When Cd<sub>4</sub>ZnS<sub>5</sub> in Cm, #8 is calculated with DFT-PBEsol, the unit cell volume is 468.3 Å³ and the number of formula units Z is 2.
When Sc<sub>2</sub>PdGe<sub>2</sub> in C2/m, #12 is calculated with DFT-r2SCAN, the unit cell volume (20 atoms) is 363.0 Å³.
We ran r²SCAN+rVV10 on Ca(OH)<sub>2</sub>·H<sub>2</sub>O in C2/m, #12 and found that its unit cell volume is 300.5 Å³ and its number of formula units Z is 4.
We ran DFT (LDA) on CaB<sub>2</sub>C<sub>2</sub> in Pnnm, #58 and found that its unit cell volume is 105.4 Å³ and its number of formula units Z is 2.
We ran r²SCAN+rVV10 on BaY<sub>2</sub>S<sub>4</sub> in Cmcm, #63 and found that its unit cell volume (Z = 4) is 717.9 Å³.
When hexagonal Laves phase NbCr<sub>2</sub> is calculated with DFT-PBE, the unit cell volume is 167.7 Å³, the number of formula units Z is 4 and the volume per atom is 13.98 Å³.
We ran DFT-PBEsol on RbUAuSe<sub>3</sub> in Cmcm, #63 and found that its unit cell volume is 656.2 Å³, its number of atoms in the cell is 24 and its volume per atom is 27.34 Å³.
When Co in R-3m, #166 is calculated with DFT-r2SCAN, the unit cell volume (hexagonal axes, 9 atoms) is 95.86 Å³.